DFT results

antifluorite Mg2Ge in Fm-3m by vdW-DF2 → cell volume V 276.3 Å³, number of atoms in the cell 12